Within r2SCAN+rVV10, triclinic SnS (P$\bar{1}$) is found to have an energy above hull of 17 meV/atom, a cohesive energy of 3.78 eV/atom, a density of 5.05 g/cm³ and a formation energy with spin-orbit coupling of -0.494 eV/atom. Measurements on SnS (Pnma) find a cohesive energy of 682 kJ/mol (heats of formation) and a formation enthalpy of -100 kJ/mol, or -0.5182 eV/atom (298 K). Measurements on SnS (orthorhombic, Pnma) find a density of 5.08 g/cm³.
Within r2SCAN+U, Na2CaNpO4 (P2/m) is found to have an energy above hull of 9 meV/atom and a density of 5.67 g/cm³.
orthorhombic CuTl$_{2}$Cl$_{2}$F$_{2}$ (Cmce) was studied in r2SCAN+rVV10, where its energy above hull equals 4 meV/atom, its cohesive energy equals 3.39 eV/atom, its density equals 6.53 g/cm³ and its formation energy with spin-orbit coupling equals -1.445 eV/atom.
RbCuUS3 (Cmcm) was studied in r2SCAN, where its energy above hull equals 0.0 meV/atom, its cohesive energy equals 4.67 eV/atom, its density equals 5.29 g/cm³ and its formation energy with spin-orbit coupling equals -1.518 eV/atom.
Within r2SCAN+U, NiTeO3 (Pnma) is found to have an energy above hull of 44 meV/atom, a density of 6.63 g/cm³ and a formation energy with spin-orbit coupling of -1.171 eV/atom.
SbNS2F6 (C2/m) was studied in r2SCAN+rVV10, where its energy above hull equals 68 meV/atom, its cohesive energy equals 3.57 eV/atom, its density equals 3.25 g/cm³ and its formation energy with spin-orbit coupling equals -1.656 eV/atom.
trigonal LaSrTlBr$_{6}$ (P$\bar{3}$1c) was studied in r2SCAN+rVV10, where its energy above hull equals 88 meV/atom, its cohesive energy equals 3.90 eV/atom, its density equals 4.31 g/cm³ and its formation energy with spin-orbit coupling equals -1.946 eV/atom.
Within r2SCAN+rVV10, rhombohedral YLa$_{3}$Na$_{4}$Te$_{8}$ (R$\bar{3}$m) is found to have an energy above hull of 5 meV/atom, a cohesive energy of 4.22 eV/atom, a density of 5.03 g/cm³ and a formation energy with spin-orbit coupling of -1.617 eV/atom.